Calculated properties

monoclinic C<sub>13</sub>H<sub>15</sub>Cl<sub>2</sub>NO (P2<sub>1</sub>) by r²SCAN+rVV10 → unit cell volume (Z = 2) 615.7 Å³
TiAgGa (P63/mmc) by MACE-MPA-0 (machine-learned potential) → unit cell volume 98.66 Å³, number of formula units Z 2
CuAu-ordered GaInP<sub>2</sub> by PBEsol → unit-cell volume (4 atoms) 90.54 Å³
rhombohedral HgCu<sub>2</sub>O<sub>3</sub> (R-3m) by r²SCAN+D3(BJ)-ATM → volume of the unit cell (hexagonal axes) 205.3 Å³, number of formula units Z 3